* As1 K2 Mg2 Sb1 in P4mm: r2SCAN conventional cell volume 176.0 Å³, number of formula units Z 1